First-principles data

Compound  Space group  Functional  Result
orthorhombic Mo4O11  #26  r2SCAN+U  volume of the conventional unit cell 1864 Å³; number of atoms in the cell 120
Ca2PF  Pmmn  WC  cell volume V 166.3 Å³; number of atoms in the cell 8